Simulation summary

crystal & symmetry & case & functional & remark & energy per atom referenced to the Fmm2-ordered phase with 33% unlike pairs [meV per atom] \\
\hline
Ca$_8$Pd$_5$AuZn$_2$ & Fmm2, no. 42 & Fmm2 ordered phase, 17% dissimilar pairs & DFT-HSE06 & doubtful: it includes the strain energy of another functional's geometry & -1.256 \\